Compound & Symmetry & Theory & Result \\
\hline
trigonal KGaPaCl6 (potassium gallium protactinium chloride) & P-31c & r2SCAN+rVV10 & magnetic polarization J 0.040 T \\
MnCu5Zn6 & Immm & r2SCAN & magnetic polarization J 0.30 T; Fermi-level spin polarization -13 % \\
monoclinic Ba-Sr-Au compound Ba2Sr3Au2 & C2/m & r2SCAN & magnetic polarization J 0.016 T; Fermi-level spin polarization -8 % \\
monoclinic Li2MgRhO4 (lithium magnesium rhodium oxide) & P2/m & r2SCAN & magnetic polarization J 0.16 T; Fermi-level spin polarization -99 % \\
hexagonal Ti-In compound Ti5In & P-62m & r2SCAN & magnetic polarization J 0.006 T; Fermi-level spin polarization 9 % \\
hexagonal HfNb3S6 (hafnium niobium sulfide) & P6322 & r2SCAN & magnetic polarization J 0.056 T; Fermi-level spin polarization 71 % \\
monoclinic Cu2FeBr6 (copper iron bromide) & C2/c & r2SCAN+U+rVV10 & magnetic polarization J 0.047 T; Fermi-level spin polarization -100 % \\
SrCu3Rh4O12 & Im-3 & r2SCAN+U & magnetic polarization J 0.39 T; Fermi-level spin polarization -77 % \\